r²SCAN+rVV10 gives monoclinic rubidium indium sulfide Rb₃InS₃ in #12 (300 K) a lattice thermal conductivity (k_L) of 0.70 W/mK, an isotopically pure lattice thermal conductivity of 0.70 W/mK, a lattice thermal conductivity at a grain size of 100 nm of 0.58 W/mK, a phonon thermal diffusivity of 0.59 mm²/s, a C_V/V of 1.19 MJ/(m³ K) and a heat-capacity-weighted anharmonic linewidth-to-frequency ratio in percent of 6.0.